First-principles data

crystal	symmetry	functional	result
AlCdInO4	R3m, rhombohedral	DFT (LDA)	conventional cell volume (hexagonal axes) 250.9 Å³; number of formula units Z 3
AlLa3Se6	Cmc2_1, orthorhombic	r2SCANh	cell volume (40 atoms) 1183 Å³; volume per atom 29.57 Å³